Simulation summary

formula & space group & case & method & remark & result & measured \\
\hline
CaZn$_5$ & P6/mmm & - & DFT-r2SCAN & - & V/N 17 Å3/atom & - \\
PbTl$_3$ & Pm$\bar{3}$m & - & PBEsol, Reuss's bound at 300 K & - & bulk modulus in the Reuss approximation at 300 K calculated with the PBEsol functional 36 GPa & - \\
scheelite-type CaF$_4$Zn & - & - & DFT-r2SCAN & - & calculated energy gap 6.0 eV & - \\
CsCl-type AlIr & - & - & DFT-PBEsol & - & V/N 13 Å3/atom & - \\
Cl$_3$Cs$_2$Rb & P$\bar{3}$m1 & - & PET-OMAD-S (machine-learned potential) & - & transverse sound velocity v$_t$ of the polycrystalline aggregate 1.613 km s⁻¹; Debye temperature from elastic constants 167.8 K & - \\
Na4Li11Nb5O20 & P2/c & - & DFT-HSE06 & - & E$_f$ -2.4 eV atom⁻¹ & - \\
ClFSr & P4/nmm & cell parameters taken from BaFCl & GW (G0W0 from PBEsol) & - & calculated E$_g$^dir 7.858 eV & - \\
BeFeLi$_4$N$_4$ & I222 & - & DFT-r2SCAN & - & volumetric mass density 2.70 g/cm^3; formation energy ΔE$_{cp}$ relative to the most competing phases 118 meV/atom; atomisation energy per atom 3.91 eV atom⁻¹ & - \\
In$_4$PAs$_3$-on-AlGaSb$_2$ stack (AlGaSb$_2$ strain −1%, anion-first sequence) & - & - & VASP (LAK) & positive if it keeps its carrier in the second material & valence band edge offset 0.492 eV; offset between the conduction band minima -0.535 eV & - \\
LiRh2Sn & Fm-3m & - & PBEsol with the coupling to phonons & - & Sommerfeld coefficient 3.19 mJ/(mol K²) & - \\
Br$_3$NbO & P$\bar{4}$2$_1$m & - & DFT-HSE06 & - & calculated energy gap 3.0 eV & - \\
galena (PbS) & - & +1.5% biaxial strain parallel to (001) & DFT-r2SCAN & - & volumetric mass density 7.260 g/cm^3; ⟨d$_{NN}$⟩ 2.976 Å; distance from sulfur to the closest atom in its first coordination shell 2.976 Å; maximum first-shell bond length around sulfur 3.032 Å; out-of-plane strain ε$_⊥$ for the (001) orientation -0.379 % & unstrained PbS (galena, Fm-3m): density = 7.6 g/cm³ \\